La6Ir2Cu (P-31m, no. 162) by DFT (PBEsol) => unit cell volume 293.0 Å³, number of atoms in the cell 9
MoRuN2 (P63/mmc) by PET-OMat-S (machine-learned potential) => unit cell volume (8 atoms) 80.37 Å³, volume per atom 10.05 Å³
BaGeN2 (Cmce, no. 64) by r2SCAN meta-GGA => unit cell volume 530.6 Å³, number of atoms in the cell 32
SiGe (P3m1, no. 156) by Tersoff (force field) => unit cell volume (8 atoms) 170.2 Å³
RuNbO5 (P21/c, no. 14) by r²SCAN+rVV10 => unit cell volume (28 atoms) 321.2 Å³, volume per atom 11.47 Å³
Pb5HgTe6 (P-6m2) by MACE-MPA-0 (machine-learned potential) => unit cell volume 521.9 Å³, number of atoms in the cell 12
Ag2HgSnSe2S2 (C2) by r²SCAN+rVV10 => unit cell volume (16 atoms) 414.6 Å³
Sr2Rh3Pb2 (R-3m, no. 166) by r2SCAN meta-GGA => unit cell volume (hexagonal axes) 476.3 Å³, number of formula units Z 3, volume per atom 22.68 Å³
L10 iron palladium by r2SCAN meta-GGA => unit cell volume 27.38 Å³, number of atoms in the cell 2
PbCdSn2TeSe3 (Pmmm, no. 47) by r2SCAN meta-GGA => unit cell volume 223.5 Å³, number of formula units Z 1, volume per atom 27.94 Å³
CoNi2AgAl4 (Pmmm, no. 47) by DFT (PBEsol) => unit cell volume (8 atoms) 101.4 Å³, volume per atom 12.67 Å³
Rh2Ir4In7Sn (Pm, no. 6) by PET-OMat-S (machine-learned potential) => unit cell volume 296.0 Å³, number of formula units Z 1
Gd2Re3Si5 (P4/mnc, no. 128) by r2SCAN meta-GGA => unit cell volume (40 atoms) 668.4 Å³
TiHf2VO8 (C222, no. 21) by DFT (PBEsol) => unit cell volume 298.7 Å³, number of formula units Z 2, volume per atom 12.45 Å³
WMoO4 (P-6m2, no. 187) by rev-vdW-DF2 => unit cell volume 69.17 Å³, number of atoms in the cell 6
Pb2SnGeCl8 (P2/m) by DFT (PBE) => unit cell volume 332.6 Å³, number of formula units Z 1
Tl3TaTe4 (I-43m) by PBE0 => unit cell volume 595.0 Å³, number of formula units Z 2, volume per atom 37.19 Å³
As3Se4 (C2/m, no. 12) by r²SCAN+rVV10 => unit cell volume 324.0 Å³, number of atoms in the cell 14
L21 Co2ZrSn by DFT (PBEsol) => unit cell volume 238.7 Å³, number of atoms in the cell 16
TiNiSi (F-43m, no. 216) by DFT (PBEsol) => unit cell volume 167.9 Å³, number of formula units Z 4
Ti2Rh (I4/mmm, no. 139) by r2SCAN meta-GGA => unit cell volume (Z = 2) 91.20 Å³
titanium(III) oxide chloride (TiOCl) (Pmmn, no. 59) by vdW-DF3-opt2 => unit cell volume (6 atoms) 95.94 Å³
copper (Cu) by DFT (PBE) => unit cell volume (4 atoms) 47.66 Å³
GaBNSb (Pmc21, no. 26) by BEEF-vdW => unit cell volume 141.7 Å³, number of formula units Z 2